Computed values

When tetragonal PbC<sub>4</sub>O<sub>4</sub> in I4<sub>1</sub>/amd, No. 141 is calculated with r²SCAN shifted to the HSE06 gap, the n(E ⊥ c) at 589 nm is 1.71 and the refractive index along the c axis at 589 nm is 2.11.
We ran r²SCAN+rVV10 shifted to the HSE06 gap on orthorhombic LiMgGa<sub>2</sub>Br<sub>5</sub> in Cmc2<sub>1</sub>, No. 36 and found that its refractive index along the a axis at 589 nm is 2.23, its refractive index for 589 nm light polarised parallel to the b-axis is 2.22 and its refractive index along the c axis at 589 nm is 2.17.
We ran r²SCAN+U shifted to the HSE06 gap on monoclinic ZnFe<sub>2</sub>F<sub>6</sub> in P2<sub>1</sub>/c, No. 14 and found that its refractive index for 589 nm light polarised parallel to the b-axis is 1.51, its refractive index at 589 nm at 54° to the c axis is 1.53 and its n (λ = 589 nm, E at 23° to a) is 1.54.
When rhombohedral CdTcF<sub>6</sub> in R-3, No. 148 is calculated with r²SCAN shifted to the HSE06 gap, the n(E ⊥ c) at 589 nm is 1.60 and the refractive index along the c axis at 589 nm is 1.62.
When hexagonal NaTaSeS in P6<sub>3</sub>mc, No. 186 is calculated with r²SCAN shifted to the HSE06 gap, the n(E ⊥ c) at 589 nm is 4.82 and the refractive index along the c axis at 589 nm is 3.20.
We ran r²SCAN shifted to the HSE06 gap on tetragonal NdZnSbO in P4/nmm, No. 129 and found that its n(E ⊥ c) at 589 nm is 3.84 and its refractive index along the c axis at 589 nm is 3.51.
When orthorhombic CsCe<sub>2</sub>CuSeS<sub>3</sub> in Cmcm, No. 63 is calculated with r²SCAN+rVV10 shifted to the HSE06 gap, the refractive index along the a axis at 589 nm is 2.41, the refractive index for 589 nm light polarised parallel to the b-axis is 2.34 and the refractive index along the c axis at 589 nm is 2.47.
We ran r²SCAN+rVV10 shifted to the HSE06 gap on C17H10F4N2 in P-1 and found that its refractive index at 589 nm at 41° to the c axis is 1.54, its refractive index for 589 nm light polarised at an angle of 34° to the b-axis is 2.01 and its refractive index at 589 nm at 49° to the c axis is 2.57.
When monoclinic La<sub>2</sub>CoIrO<sub>6</sub> in P2<sub>1</sub>/c, No. 14 is calculated with r²SCAN+U shifted to the HSE06 gap, the refractive index for 589 nm light polarised parallel to the b-axis is 1.32, the refractive index (589 nm, nearly ⊥ bc plane) is 1.80 and the refractive index at 589 nm at 6° to the c axis is 2.16.
When rhombohedral Na<sub>4</sub>Tl<sub>3</sub>InO<sub>8</sub> in R-3m, No. 166 is calculated with r²SCAN shifted to the HSE06 gap, the n(E ⊥ c) at 589 nm is 2.22 and the refractive index along the c axis at 589 nm is 2.10.
When SrFeRuO6 in P312 is calculated with r²SCAN+U shifted to the HSE06 gap, the n(E ⊥ c) at 589 nm is 3.14 and the refractive index along the c axis at 589 nm is 2.58.
We ran r²SCAN shifted to the HSE06 gap on monoclinic Rb<sub>3</sub>LiCe<sub>2</sub>O<sub>6</sub> in C2/m, No. 12 and found that its refractive index n for 589 nm light polarised normal to (001) is 1.85, its refractive index for 589 nm light polarised parallel to the b-axis is 1.95 and its refractive index along the a axis at 589 nm is 1.96.
When monoclinic GaVO<sub>4</sub> in C2/m, No. 12 is calculated with r²SCAN shifted to the HSE06 gap, the refractive index at 589 nm at 29° to the c axis is 2.21, the refractive index for 589 nm light polarised parallel to the b-axis is 2.37 and the n (λ = 589 nm, E at 47° to a) is 2.38.
When C8H6N4 in P-1 is calculated with r²SCAN+rVV10 shifted to the HSE06 gap, the n (λ = 589 nm, E at 41° to a) is 1.62, the refractive index for 589 nm light polarised at an angle of 46° to the b-axis is 1.97 and the refractive index for 589 nm light polarised at an angle of 45° to the b-axis is 1.99.
We ran r²SCAN+rVV10 shifted to the HSE06 gap on monoclinic PbHS in P2<sub>1</sub>/c, No. 14 and found that its refractive index along a* (λ = 589 nm) is 2.54, its refractive index along the c axis at 589 nm is 3.48 and its refractive index for 589 nm light polarised parallel to the b-axis is 3.49.
We ran r²SCAN shifted to the HSE06 gap on tetragonal Mn<sub>2</sub>GeTe<sub>2</sub>F<sub>2</sub> in P-4m2, No. 115 and found that its n(E ⊥ c) at 589 nm is 3.35 and its refractive index along the c axis at 589 nm is 4.28.
When CaMnInCl5 in C2/c is calculated with r²SCAN+U+rVV10 shifted to the HSE06 gap, the refractive index at 589 nm at 17° to the c axis is 1.82, the n (λ = 589 nm, E at 39° to a) is 1.85 and the refractive index for 589 nm light polarised parallel to the b-axis is 1.86.
We ran r²SCAN shifted to the HSE06 gap on triclinic KNd(SO<sub>4</sub>)<sub>2</sub> in P-1, No. 2 and found that its refractive index for 589 nm light polarised at an angle of 25° to the b-axis is 1.65, its refractive index at 589 nm at 50° to the c axis is 1.69 and its n (λ = 589 nm, E at 40° to a) is 1.69.
When rhombohedral Mg<sub>2</sub>CrV<sub>3</sub>O<sub>8</sub> in R-3, No. 148 is calculated with r²SCAN+U shifted to the HSE06 gap, the n(E ⊥ c) at 589 nm is 2.18 and the refractive index along the c axis at 589 nm is 2.03.
We ran r²SCAN+rVV10 shifted to the HSE06 gap on rhombohedral ReC<sub>2</sub>O<sub>2</sub>I<sub>2</sub> in R-3, No. 148 and found that its n(E ⊥ c) at 589 nm is 2.49 and its refractive index along the c axis at 589 nm is 3.33.
We ran r²SCAN shifted to the HSE06 gap on KHgScF6 in P-31c and found that its n(E ⊥ c) at 589 nm is 1.51 and its refractive index along the c axis at 589 nm is 1.46.
We ran r²SCAN+rVV10 shifted to the HSE06 gap on YIn2PuSe4 in P2/m and found that its refractive index for 589 nm light polarised parallel to the b-axis is 2.94, its n (λ = 589 nm, E at 34° to a) is 3.28 and its refractive index at 589 nm at 17° to the c axis is 3.37.
When triclinic PuSe<sub>2</sub>I<sub>2</sub> in P-1, No. 2 is calculated with r²SCAN+rVV10 shifted to the HSE06 gap, the refractive index for 589 nm light polarised at an angle of 12° to the b-axis is 2.19, the n (λ = 589 nm, E at 26° to a) is 2.19 and the refractive index at 589 nm at 26° to the c axis is 2.58.
We ran r²SCAN shifted to the HSE06 gap+SOC on monoclinic BaAgBiSe<sub>3</sub> in P2<sub>1</sub>/m, No. 11 and found that its refractive index at 589 nm at 34° to the c axis is 3.67, its n (λ = 589 nm, E at 49° to a) is 3.79 and its refractive index for 589 nm light polarised parallel to the b-axis is 4.09.